At the r2SCAN+rVV10 with HSE06 band edges level, cubic NaBr (100) on top of orthorhombic Sr$_3$Sn$_2$O$_7$ (100) shows a ΔE$_v$ (film relative to the substrate) of 0.104 eV and a ΔE$_c$ (film relative to the substrate) of 1.31 eV. According to r2SCAN+rVV10 with HSE06 band edges, I41/amd ScVO4(101) on Pa-3 PtP2(110) has a ΔE$_v$ (film relative to the substrate) of -2.70 eV and a ΔE$_c$ (film relative to the substrate) of -0.32 eV. According to r2SCAN+rVV10 with HSE06 band edges, tetragonal HgCdTe$_2$ (100) [zincblende (110)] on top of tetragonal Ba$_2$ZrS$_4$ (001) has a ΔE$_v$ (film relative to the substrate) of 1.01 eV and a ΔE$_c$ (film relative to the substrate) of 0.08 eV. According to r2SCAN+rVV10 with HSE06 band edges, Fm-3m MgO(100) on Pm-3m SrTiO3(100) has a ΔE$_v$ (film relative to the substrate) of -0.339 eV and a ΔE$_c$ (film relative to the substrate) of 3.02 eV. In experiments on the interface of MgO with SrTiO3, the valence band offset is 0 eV (in size). According to r2SCAN+rVV10 with HSE06 band edges, orthorhombic KAs (010) on top of tetragonal ZrSiO$_4$ (100) has a ΔE$_v$ (film relative to the substrate) of 4.87 eV and a ΔE$_c$ (film relative to the substrate) of -0.275 eV. According to r2SCAN+rVV10 with HSE06 band edges, a film of orthorhombic lanthanum chromite (100) on cubic zinc selenide (110) has a ΔE$_v$ (film relative to the substrate) of -1.50 eV and a ΔE$_c$ (film relative to the substrate) of 0.57 eV. At the r2SCAN+rVV10 with HSE06 band edges level, Pnnm RuP2(101) on Fd-3m Ge(100) shows a ΔE$_v$ (film relative to the substrate) of -0.695 eV and a ΔE$_c$ (film relative to the substrate) of -0.320 eV. According to r2SCAN+rVV10 with HSE06 band edges, P63/mmc WSe2(0001) on C2/m Al2O3(100) has a ΔE$_v$ (film relative to the substrate) of 2.75 eV and a ΔE$_c$ (film relative to the substrate) of -2.47 eV. At the HSE06 hybrid DFT level, tetragonal CuGaSe$_2$ (110) on top of cubic ZnSe (110) shows a ΔE$_v$ (film relative to the substrate) of 0.78 eV. In the lab, the interface of ZnSe with CuGaSe2 (chalcopyrite) shows a valence band offset of 0.6 eV (in size, XPS). According to r2SCAN+rVV10 with HSE06 band edges, F-43m ZnS(110) on Ia-3 Lu2O3(110) has a ΔE$_v$ (film relative to the substrate) of 1.90 eV and a ΔE$_c$ (film relative to the substrate) of -0.42 eV. According to r2SCAN+rVV10 with HSE06 band edges, cubic Si (110) on top of cubic AgSbF$_6$ (110) has a ΔE$_v$ (film relative to the substrate) of 1.92 eV and a ΔE$_c$ (film relative to the substrate) of -0.30 eV. At the r2SCAN+rVV10 with HSE06 band edges level, P-3m1 HfS2(0001) on P63mc AlN(0001)A shows a ΔE$_v$ (film relative to the substrate) of 2.75 eV and a ΔE$_c$ (film relative to the substrate) of -1.05 eV. According to r2SCAN+rVV10 with HSE06 band edges, cubic ZrO$_2$ (110) on top of monoclinic TaON (100) has a ΔE$_v$ (film relative to the substrate) of -0.0676 eV and a ΔE$_c$ (film relative to the substrate) of 1.85 eV. According to r2SCAN+rVV10 with HSE06 band edges, R-3m Sr2NBr(10-14) on P63/mmc AgAlO2(10-10) has a ΔE$_v$ (film relative to the substrate) of 2.03 eV and a ΔE$_c$ (film relative to the substrate) of 2.03 eV. According to r2SCAN+rVV10 with HSE06 band edges, cubic FeS$_2$ (100) on top of cubic BeSe (110) has a ΔE$_v$ (film relative to the substrate) of -0.403 eV and a ΔE$_c$ (film relative to the substrate) of -1.50 eV. At the r2SCAN+rVV10 with HSE06 band edges level, I-42d CuGaSe2(101) on R-3m Sr2NI(0001) shows a ΔE$_v$ (film relative to the substrate) of 0.648 eV and a ΔE$_c$ (film relative to the substrate) of -0.787 eV.